Simulation summary

BaAg4Al intermetallic (P-6m2, #187) was studied in r²SCAN, where its rigidity modulus equals 20.3 GPa, its modulus of elasticity equals 55.2 GPa, its Poisson ratio equals 0.36, its crystallographic density Dx equals 7.34 g cm⁻³, its bulk modulus −V(∂P/∂V) equals 63.3 GPa and its A^U equals 0.09.
Tl2Zn(H2P2O7)2·2H2O (P-1) was studied in r²SCAN, where its rigidity modulus equals 11.3 GPa, its modulus of elasticity equals 29.3 GPa, its Poisson ratio equals 0.29, its crystallographic density Dx equals 3.87 g cm⁻³, its bulk modulus −V(∂P/∂V) equals 22.4 GPa and its A^U equals 2.3.
beryllium platinum telluride (Be3PtTe4) (P4_2/mmc, #131) was studied in r2SCAN+rVV10, where its rigidity modulus equals 26 GPa and its modulus of elasticity equals 70 GPa.
Within r²SCAN, Mg2Pd2Bi intermetallic (P4/mbm, #127) is found to have a rigidity modulus of 29.5 GPa, a modulus of elasticity of 79.4 GPa, a Poisson ratio of 0.35, a crystallographic density Dx of 8.31 g cm⁻³, a bulk modulus −V(∂P/∂V) of 85.2 GPa and an A^U of 0.25.
Within r²SCAN, Co2Zn11 intermetallic (I-43m, #217) is found to have a rigidity modulus of 55.2 GPa, a modulus of elasticity of 143 GPa, a Poisson ratio of 0.29, a crystallographic density Dx of 8.06 g cm⁻³, a bulk modulus −V(∂P/∂V) of 114 GPa and an A^U of 0.43.
La3BN (Pnma, #62) was studied in r²SCAN, where its rigidity modulus equals 25 GPa and its modulus of elasticity equals 66 GPa.
Within r²SCAN, Sc4Mg3Ru intermetallic (P4/mmm, #123) is found to have a rigidity modulus of 36.7 GPa, a modulus of elasticity of 92.0 GPa, a Poisson ratio of 0.25, a crystallographic density Dx of 3.37 g cm⁻³, a bulk modulus −V(∂P/∂V) of 59.8 GPa and an A^U of 1.9.
titanium niobium carbide (TiNb5C5) (C2/m, #12) was studied in r²SCAN, where its rigidity modulus equals 171 GPa and its modulus of elasticity equals 422 GPa.
scandium magnesium rhodium phosphide (ScMgRh5P2) (P4/mmm, #123) was studied in r²SCAN, where its rigidity modulus equals 84.3 GPa, its modulus of elasticity equals 219 GPa, its Poisson ratio equals 0.30, its crystallographic density Dx equals 8.14 g cm⁻³, its bulk modulus −V(∂P/∂V) equals 181 GPa and its A^U equals 0.19.
Within r²SCAN, magnesium tin oxide (MgSn2O5) (Cmcm, #63) is found to have a rigidity modulus of 66.8 GPa, a modulus of elasticity of 175 GPa, a Poisson ratio of 0.31, a crystallographic density Dx of 5.46 g cm⁻³, a bulk modulus −V(∂P/∂V) of 152 GPa and an A^U of 0.56.
Within r2SCAN+rVV10, silver copper tantalum sulfide (AgCu2TaS4) (P-42m, #111) is found to have a rigidity modulus of 20 GPa and a modulus of elasticity of 51 GPa.
Within r2SCAN+rVV10, CuGeSbTe (P-421m) is found to have a rigidity modulus of 26 GPa and a modulus of elasticity of 68 GPa.
calcium magnesium silicide (CaMg4Si2) (P4_2/mnm, #136) was studied in r²SCAN, where its rigidity modulus equals 35.5 GPa, its modulus of elasticity equals 86.9 GPa, its Poisson ratio equals 0.23, its crystallographic density Dx equals 2.12 g cm⁻³, its bulk modulus −V(∂P/∂V) equals 52.5 GPa and its A^U equals 0.09.
Within r²SCAN, Hf2Ta2C2AsP (R3m) is found to have a rigidity modulus of 153 GPa and a modulus of elasticity of 372 GPa.
Within r²SCAN, Nb3WOs intermetallic (R-3m, #166) is found to have a rigidity modulus of 110 GPa and a modulus of elasticity of 288 GPa.
Within r²SCAN, Zr3NbCo8 intermetallic (R3m, #160) is found to have a rigidity modulus of 75.9 GPa, a modulus of elasticity of 199 GPa, a Poisson ratio of 0.31, a crystallographic density Dx of 8.46 g cm⁻³, a bulk modulus −V(∂P/∂V) of 175 GPa and an A^U of 0.45.
MoF4 (C2/c) was studied in r2SCAN+U+rVV10, where its rigidity modulus equals 19 GPa and its modulus of elasticity equals 46 GPa.
bismuth magnesium telluride (Bi2Mg9Te6) (I2_13, #199) was studied in r2SCAN+rVV10, where its rigidity modulus equals 15 GPa and its modulus of elasticity equals 38 GPa.
Ac4AgGeP3 (R3m, #160) was studied in r2SCAN+rVV10, where its rigidity modulus equals 33 GPa and its modulus of elasticity equals 86 GPa.
Within r²SCAN, zirconium gold carbide (Zr4AuC3) (P6_3/mmc, #194) is found to have a rigidity modulus of 87.6 GPa, a modulus of elasticity of 226 GPa, a Poisson ratio of 0.29, a crystallographic density Dx of 8.25 g cm⁻³, a bulk modulus −V(∂P/∂V) of 180 GPa and an A^U of 0.45.
Within r²SCAN, zirconium oxide (Zr6O11) (Pmm2, #25) is found to have a rigidity modulus of 58.0 GPa, a modulus of elasticity of 156 GPa, a Poisson ratio of 0.35, a crystallographic density Dx of 5.95 g cm⁻³, a bulk modulus −V(∂P/∂V) of 168 GPa and an A^U of 7.7.
Ni2SnTe (P-6m2) was studied in r²SCAN, where its rigidity modulus equals 52.7 GPa, its modulus of elasticity equals 137 GPa, its Poisson ratio equals 0.30, its crystallographic density Dx equals 8.68 g cm⁻³, its bulk modulus −V(∂P/∂V) equals 115 GPa and its A^U equals 0.13.
Within r²SCAN, TaZnAl intermetallic (Amm2, #38) is found to have a rigidity modulus of 118 GPa and a modulus of elasticity of 287 GPa.
Within r²SCAN, ordered CaGe0.5Si0.5 (P2_1/m, #11) is found to have a rigidity modulus of 39.9 GPa, a modulus of elasticity of 96.1 GPa, a Poisson ratio of 0.20, a crystallographic density Dx of 3.11 g cm⁻³, a bulk modulus −V(∂P/∂V) of 54.1 GPa and an A^U of 0.12.